{"formula": "cesium rubidium mercury fluoride Cs2RbHgF5", "sg": "Pmc21", "xc": "r²SCAN", "volume of the conventional unit cell [Å³]": 416.5, "number of atoms in the cell": 18, "volume per atom [Å³]": 23.14}
{"formula": "quaternary Heusler TiFeCoAl", "xc": "GGA-PBEsol", "unit cell volume (16 atoms) [Å³]": 189.0}
{"formula": "hafnium zirconium nitride HfZrN2", "sg": "P4/mmm", "xc": "GGA-PBE", "unit cell volume [Å³]": 47.61, "number of atoms in the cell": 4}
{"formula": "mercury lead chloride HgPb2Cl4", "sg": "C2/m", "xc": "vdW-DF3-opt2", "cell volume V (14 atoms) [Å³]": 483.8}
{"formula": "Mg-Pd-Zn compound Mg2PdZn", "sg": "Immm", "xc": "SevenNet-0 (machine-learned potential)", "cell volume (8 atoms) [Å³]": 134.5}
{"formula": "NiHf2GeTe5", "sg": "R3m", "xc": "r2SCAN+rVV10", "unit cell volume (hexagonal axes) [Å³]": 1422, "number of formula units Z": 6}
{"formula": "yttrium gallium hydride YGaH6", "sg": "R-3m", "xc": "GGA-PBEsol", "unit cell volume (hexagonal axes) [Å³]": 199.0, "number of atoms in the cell": 24}
{"formula": "Cu", "xc": "r²SCAN", "unit cell volume (4 atoms) [Å³]": 45.95, "volume per atom [Å³]": 11.49}
{"formula": "Na3SBr", "sg": "Pm-3m", "xc": "r²SCAN", "unit-cell volume [Å³]": 142.0, "number of formula units Z": 1}
{"formula": "BeVO2(AsO4)", "sg": "P1", "xc": "r²SCAN", "unit cell volume [Å³]": 117.9, "number of formula units Z": 1}
{"formula": "SiGe", "sg": "Pmm2", "xc": "PBE+SOC", "cell volume V (8 atoms) [Å³]": 177.0, "volume per atom [Å³]": 22.12}
{"formula": "Ga2Al3PAs4", "sg": "Imm2", "xc": "GFN1-xTB (tight binding)", "conventional cell volume [Å³]": 446.9, "number of atoms in the cell": 20}
{"formula": "CuGeO2", "sg": "P4/nmm", "xc": "DFT-LDA", "unit cell volume (Z = 2) [Å³]": 100.2, "volume per atom [Å³]": 12.52}
{"formula": "TaNbCr4", "sg": "P63mc", "xc": "GGA-PBEsol", "unit cell volume [Å³]": 162.0, "number of formula units Z": 2}
{"formula": "Ag-Cu compound AgCu", "sg": "P4/nmm", "xc": "GGA-PBEsol", "volume of the conventional unit cell (4 atoms) [Å³]": 56.37, "volume per atom [Å³]": 14.09}
{"formula": "Li3Zn2SbO6", "sg": "C2/m", "xc": "r2SCAN+rVV10", "conventional cell volume [Å³]": 228.2, "number of atoms in the cell": 24}